Simulation summary

At the PBEsol level, tetragonal Mn2Au (I4/mmm, #139) shows a current-weighted electron mean free path at 300 K of 10 nm and an absolute spin polarisation of the current of 0.0 %.
At the PBEsol level, orthorhombic Ac3P2S (Immm, #71) shows a G-modulus of 42 GPa and a Young's modulus of elasticity of 107 GPa.
According to r2SCAN+rVV10, a neutral Sc vacancy in ScPdNi4 (F-43m) (24-atom cell) has an electronic density of states near the Fermi level (within about 0.4 eV) of 1.333 states/eV per atom.
At the r2SCAN level, orthorhombic La2Mg3Ag (Pmm2, #25) shows a La 5d PDOS at E_F (states/eV/La atom) of 1.20, a La 4f PDOS at E_F (states/eV/La atom) of 0.14 and an Ag 4d PDOS at E_F (states/eV/Ag atom) of 0.040.
According to r2SCAN, orthorhombic Pt2Cu5Zn (Pbam, #55) has an unscreened free-carrier plasma energy ħω_p of 5.93 eV, a lowest unscreened intraband plasma energy over electric-field directions of 5.84 eV, a plasmonic FOM (−Re ε/Im ε) at 633 nm of 0.67, a solar energy absorption of an opaque layer of 32 %, a daylight transmittance of a 10 nm film of 26 % and a bandwidth of hyperbolic dispersion of 0.00 eV.
At the r2SCAN level, GaAl3AsSb3 (R3m) (+3% uniaxial strain along [1-100]) (remark: without LO-TO splitting) shows a highest optical phonon frequency at Γ of 354 cm-1.
At the r2SCAN+rVV10 level, a hexagonal YSi2 (11-20)/W (111) (Pm-3n) stack shows a W_sep of 4.24 J m-2, a shortest interfacial contact distance of 2.43 Å and a contact potential difference V_CPD of -0.64 eV.
At the r2SCAN level, CuV3O8 (P-1) (at 300 K) shows a phonon thermal conductivity of 7.0 W/(m K), a lattice thermal conductivity κ_l in the absence of isotopic disorder of 7.0 W/(m K), a lattice thermal conductivity κ_L for 100 nm grains of 4.8 W/(m K), a thermal diffusivity of the lattice of 2.9 mm²/s, a constant-volume heat capacity of 2.43 MJ/(m³ K) and a specific-heat-weighted anharmonic phonon linewidth in percent of frequency of 2.3.
At the r2SCAN+U level, rhombohedral Sr2CrOsO6 (R-3, #148) (at T = 600 K) shows a phonon thermal conductivity of 2.0 W/(m K), a lattice thermal conductivity κ_l in the absence of isotopic disorder of 2.0 W/(m K), a lattice thermal conductivity κ_L for 100 nm grains of 1.9 W/(m K), a thermal diffusivity of the lattice of 0.62 mm²/s, a constant-volume heat capacity of 3.25 MJ/(m³ K) and a specific-heat-weighted anharmonic phonon linewidth in percent of frequency of 5.8.
At the r2SCAN+U level, Fe2O(BO3) warwickite (P21/c, #14) shows a G-modulus of 57.5 GPa, a Young's modulus of elasticity of 153 GPa, a lateral contraction ratio ν of 0.34, a density of 4.44 g/cm^3, a bulk modulus of 154 GPa and a universal anisotropic index of 0.59.
At the HSE06 level, monoclinic VTeSe (C2/m, #12) shows a calculated E_g of 0.00 eV.
According to r2SCAN, tetragonal Y2MnCu3Ga4 (P-4m2, #115) has an Y 4d PDOS at E_F (states/eV/Y atom) of 0.69, a Mn 3d PDOS at E_F (states/eV/Mn atom) of 0.54, a Cu 3d PDOS at E_F (states/eV/Cu atom) of 0.12, a Ga 4s PDOS at E_F (states/eV/Ga atom) of 0.029 and a Ga 4p PDOS at E_F (states/eV/Ga atom) of 0.41.
At the r2SCAN+U level, CrSnO4 (C2/m) (at 300 K) shows a phonon frequency below which 50% of the heat is carried for a grain size of 100 nm of 143 cm-1 and a phonon frequency below which 90% of the heat is carried for a grain size of 100 nm of 316 cm-1.
According to r2SCAN, rhombohedral SrMgPd2Ga4 (R-3m, #166) has a Sr 4d PDOS at E_F (states/eV/Sr atom) of 0.35, a Pd 4d PDOS at E_F (states/eV/Pd atom) of 0.22, a Ga 4s PDOS at E_F (states/eV/Ga atom) of 0.053 and a Ga 4p PDOS at E_F (states/eV/Ga atom) of 0.43.
According to r2SCAN, Ag12GaSn3 (P4/mmm) has a L* value of 88, an a* value of 9, a yellowness (b*) of 11 and a C* (CIELAB color) of 14.
At the r2SCAN+rVV10 level, orthorhombic TlCdBrCl2 (Cmcm, #63) shows a CBM effective mass of 0.96 mₑ.
According to r2SCAN, an orthorhombic SrNbO3(001) slab (5.7-Å-thick slab) has a surface energy σ of 1.32 J m-2.
At the r2SCAN level, AlV on amorphous HfO2 (remark: a learned potential made the glass; this method failed a lab check: effective work function on HfO₂) shows a Φ_m,eff of 3.605 eV.
According to r2SCAN+rVV10, amorphous Si72Ca17Y11 oxynitride with 59% N (remark: a learned potential made the glass; this method failed its lab check; its conductivities tend to be low) has a 100 K thermal conductivity by the Allen-Feldman (AF) method of 0.424 W/(m K), a 150 K thermal conductivity by the Allen-Feldman (AF) method of 0.629 W/(m K), a 200 K thermal conductivity by the Allen-Feldman (AF) method of 0.778 W/(m K), a 250 K thermal conductivity by the Allen-Feldman (AF) method of 0.886 W/(m K), a 400 K thermal conductivity by the Allen-Feldman (AF) method of 1.07 W/(m K) and a 500 K thermal conductivity by the Allen-Feldman (AF) method of 1.14 W/(m K).
According to r2SCAN, orthorhombic LaMnSi2 (Pnma, #62) has a La 5d PDOS at E_F (states/eV/La atom) of 0.48, a La 4f PDOS at E_F (states/eV/La atom) of 0.072, a Mn 3d PDOS at E_F (states/eV/Mn atom) of 0.66 and a Si 3p PDOS at E_F (states/eV/Si atom) of 0.17.
At the r2SCAN level, monoclinic YNi2C2 (Pm, #6) (remark: the magnetic order is undecided) shows a maximum local magnetic moment of 0.99 μB, a magnetization of 0.06 T, an absolute spin polarisation at the Fermi level of 16 % and a ferromagnetic stabilization energy relative to the lowest competing magnetic order of 0.0 meV per magnetic atom.
At the r2SCAN level, tetragonal MgCu3Zn2 (P4/mmm, #123) shows a density of 7.17 g/cm^3, a cohesive energy E_c of 2.82 eV/atom and an electronic DOS g(E_F) of 0.265 per eV per atom.
According to r2SCAN+rVV10, monoclinic La8As3P4 (C2/m, #12) has an electronic density of states at the Fermi level N(E_F) of 0.39 per eV per atom.
At the PBEsol level, NaLuTe2 (R-3m) shows a formation energy per atom of -1.24 eV/atom.